Task: estimate the DFT (PBEsol) result for Zn2Cd3STe4 (R3m).
Answer: unit cell volume (hexagonal axes) 888.5 Å³ and number of atoms in the cell 30

Q: What does DFT (r2SCAN) give for Cs2Eu(CO3)2 (R-3m)?
A: The cell volume V (hexagonal axes, 33 atoms) is 571.9 Å³.

Task: estimate the r2SCAN+rVV10 result for α-SnO (P4/nmm).
Answer: volume of the unit cell (Z = 2) 68.53 Å³

Q: What does DFT (r2SCAN) give for Cs2CoO4 (Pnma)?
A: The cell volume V (28 atoms) is 584.6 Å³ and the volume per atom is 20.88 Å³.